DFT results

r2SCAN meta-GGA run on La8MgCo2 in C2/m finished: ΔE_f = 0.0 eV per atom
r2SCAN meta-GGA run on Y6PdZn in I4/mmm finished: Bader partial charge averaged over Y sites = 0.64 e, Bader partial charge averaged over Pd sites = -2.19 e, Bader partial charge averaged over Zn sites = -1.68 e
r2SCAN meta-GGA run on CaZr2Ir3 in P4/mmm finished: volume-specific absorption cross-section σ_abs/V of a small sphere in H₂O (400–700 nm) = 17 μm²/μm³, volume-specific absorption cross-section σ_abs/V of a small sphere in H₂O (700–1350 nm) = 5.6 μm²/μm³
r²SCAN+U and HSE06 run on InGeWO6 in P42nm (remark: signs depend on the cell's orientation) finished: piezoelectric matrix element d15 (strain-charge form) = 4.4 pC/N, piezoelectric matrix element d31 (strain-charge form) = 0.5 pC/N, piezoelectric matrix element d33 (strain-charge form) = -1.3 pC/N
r2SCAN meta-GGA run on HfTa5B4 in P4/m finished: spectral reflectance R(λ) at 450 nm = 50 %, spectral reflectance R(λ) at 550 nm = 52 %, spectral reflectance R(λ) at 633 nm = 49 %, spectral reflectance R(λ) at 650 nm = 48 %
HSE06 hybrid DFT run on ScPSe3 in R-3 finished: calculated energy gap = 0.0 eV
r²SCAN+rVV10+SOC run on ZrPt2S2Te4 in P3m1, biaxially strained by +1.5% in the (0001) plane finished: V/N = 24 Å^3/atom
AM05+SOC run on FeAuBi4 in P2/m finished: magnetic moment per atom = 0.2 μB per atom
DFT-LDA run on ordered MgS0.5Se0.5 in P3m1 finished: energy difference ΔE with respect to the R-3m phase = 59.61 meV per atom
r²SCAN with spin–orbit coupling run on Hf4MnN2 in Cmcm finished: orbital magnetic moment of manganese with spins along c = -0.033 μ_B
HSE06 hybrid DFT run on BaSrSc4O8 in P-31m finished: calculated energy gap = 5.6 eV
HSE06 with spin–orbit coupling run on La2Zn6Ge3 in P-62m, holes finished: S (300 K, doping 1e+18 cm⁻³) = -35 μV/K, S (300 K, doping 1e+19 cm⁻³) = -34 μV/K, S (300 K, doping 1e+20 cm⁻³) = -31 μV/K, S (300 K, doping 1e+21 cm⁻³) = 38 μV/K
PBEsol+DMFT run on Y3Ni2Au in P4/mmm, in the unit cell of Y3Ni2Cu finished: long-time d-shell moment in the paramagnet (maximum over sites) = 0.064 μ_B, max. d-shell μ_inst = 1.008 μ_B, m*/m_band = 1.129
HSE06 with spin–orbit coupling run on interface of Si0.75Ge0.15625Sn0.09375 with germanium on Si0.34375Ge0.65625(001) finished: valence-band edge of the first layer above that of the second layer = -0.488 eV, calculated band gap E_g of the first layer = 0.811 eV, calculated band gap E_g of the second layer = 0.697 eV
r2SCAN meta-GGA run on LuGaO3 in P63cm, T/K = 300 finished: phonon frequency below which 50% of the heat is carried = 53 cm⁻¹, phonon frequency below which 90% of the heat is carried = 130 cm⁻¹
r2SCAN meta-GGA run on MnRhCuSn in F-43m finished: calculated energy gap = 0.0 eV